First-principles data

The (100) surface of Pd3Bi [Pmma] (ending in Pd3Bi over Pd3Bi) was studied in r²SCAN, where its work function Φ equals 4.54 eV.

Within r²SCAN+rVV10, WB<sub>2</sub>S<sub>4</sub> [#187] is found to have a magnetic moment of 0.00 μ_B/atom.